Simulation summary

Q: What does r2SCAN+rVV10 give for RhAuBi4 (P4/mmm, no. 123)?
A: The ħω_p is 5.31 eV, the RMS Fermi velocity is 9.34 ×10⁵ m/s, the ρ0 × λ is 16.9 ×10⁻¹⁶ Ω m², the lowest free-carrier plasma energy is 5.26 eV, the max. plasma freq. is 5.33 eV and the electrical resistivity times electron mean free path (ρ·λ) for transport along the best axis is 16.7 ×10⁻¹⁶ Ω m².

Q: What does r2SCAN meta-GGA give for Ni3Pd3Pt2 (Immm, no. 71)?
A: The ħω_p is 5.55 eV, the RMS Fermi velocity is 3.58 ×10⁵ m/s, the ρ0 × λ is 7.51 ×10⁻¹⁶ Ω m², the lowest free-carrier plasma energy is 4.97 eV, the max. plasma freq. is 5.90 eV and the electrical resistivity times electron mean free path (ρ·λ) for transport along the best axis is 6.58 ×10⁻¹⁶ Ω m².

Q: What does r2SCAN meta-GGA give for Sr2Au3In (Fmmm, no. 69)?
A: The ħω_p is 4.34 eV, the RMS Fermi velocity is 5.44 ×10⁵ m/s, the ρ0 × λ is 17.0 ×10⁻¹⁶ Ω m², the lowest free-carrier plasma energy is 3.81 eV, the max. plasma freq. is 4.76 eV and the electrical resistivity times electron mean free path (ρ·λ) for transport along the best axis is 14.2 ×10⁻¹⁶ Ω m².

Q: What does r2SCAN+rVV10 give for LaYBi (I4/mmm, no. 139)?
A: The ħω_p is 3.21 eV, the RMS Fermi velocity is 4.05 ×10⁵ m/s, the ρ0 × λ is 21.3 ×10⁻¹⁶ Ω m², the lowest free-carrier plasma energy is 1.85 eV, the max. plasma freq. is 3.71 eV and the electrical resistivity times electron mean free path (ρ·λ) for transport along the best axis is 16.6 ×10⁻¹⁶ Ω m².

Task: estimate the r2SCAN meta-GGA result for Sc2Ni2Ga (Immm).
Answer: ħω_p 4.06 eV, RMS Fermi velocity 4.19 ×10⁵ m/s, ρ0 × λ 13.4 ×10⁻¹⁶ Ω m², lowest free-carrier plasma energy 2.30 eV, max. plasma freq. 5.30 eV and electrical resistivity times electron mean free path (ρ·λ) for transport along the best axis 9.16 ×10⁻¹⁶ Ω m²

Q: What does r2SCAN meta-GGA give for HfMoN2 (Pnma)?
A: The ħω_p is 3.05 eV, the RMS Fermi velocity is 3.82 ×10⁵ m/s, the ρ0 × λ is 23.3 ×10⁻¹⁶ Ω m², the lowest free-carrier plasma energy is 2.52 eV, the max. plasma freq. is 3.74 eV and the electrical resistivity times electron mean free path (ρ·λ) for transport along the best axis is 17.2 ×10⁻¹⁶ Ω m².

Task: estimate the r2SCAN meta-GGA result for Mg4Ag2Ga5 (P2/m, no. 10).
Answer: ħω_p 6.74 eV, RMS Fermi velocity 9.81 ×10⁵ m/s, ρ0 × λ 11.3 ×10⁻¹⁶ Ω m², lowest free-carrier plasma energy 5.80 eV, max. plasma freq. 7.74 eV and electrical resistivity times electron mean free path (ρ·λ) for transport along the best axis 9.24 ×10⁻¹⁶ Ω m²

Q: What does r2SCAN meta-GGA give for VCrGaN (P-3m1, no. 164)?
A: The ħω_p is 1.89 eV, the RMS Fermi velocity is 1.64 ×10⁵ m/s, the ρ0 × λ is 24.8 ×10⁻¹⁶ Ω m², the lowest free-carrier plasma energy is 1.22 eV, the max. plasma freq. is 2.15 eV and the electrical resistivity times electron mean free path (ρ·λ) for transport along the best axis is 19.6 ×10⁻¹⁶ Ω m².

Q: What does r2SCAN+rVV10 give for Ca6As2PS (P21/c, no. 14)?
A: The ħω_p is 0.75 eV, the RMS Fermi velocity is 2.03 ×10⁵ m/s, the ρ0 × λ is 201 ×10⁻¹⁶ Ω m², the lowest free-carrier plasma energy is 0.50 eV, the max. plasma freq. is 1.08 eV and the electrical resistivity times electron mean free path (ρ·λ) for transport along the best axis is 109 ×10⁻¹⁶ Ω m².

Task: estimate the r2SCAN meta-GGA result for YFe4B2 (Cmmm, no. 65).
Answer: ħω_p 3.68 eV, RMS Fermi velocity 4.28 ×10⁵ m/s, ρ0 × λ 17.4 ×10⁻¹⁶ Ω m², lowest free-carrier plasma energy 3.11 eV, max. plasma freq. 3.98 eV and electrical resistivity times electron mean free path (ρ·λ) for transport along the best axis 15.3 ×10⁻¹⁶ Ω m²

Q: What does r2SCAN meta-GGA give for SrIrSn2Ge (I4mm, no. 107)?
A: The ħω_p is 3.78 eV, the RMS Fermi velocity is 5.91 ×10⁵ m/s, the ρ0 × λ is 20.9 ×10⁻¹⁶ Ω m², the lowest free-carrier plasma energy is 3.39 eV, the max. plasma freq. is 4.47 eV and the electrical resistivity times electron mean free path (ρ·λ) for transport along the best axis is 15.1 ×10⁻¹⁶ Ω m².

Q: What does r2SCAN+U give for Sr2NiRuO6 (I4/m, no. 87)?
A: The ħω_p is 1.61 eV, the RMS Fermi velocity is 1.56 ×10⁵ m/s, the ρ0 × λ is 31.2 ×10⁻¹⁶ Ω m², the lowest free-carrier plasma energy is 1.60 eV, the max. plasma freq. is 1.62 eV and the electrical resistivity times electron mean free path (ρ·λ) for transport along the best axis is 30.1 ×10⁻¹⁶ Ω m².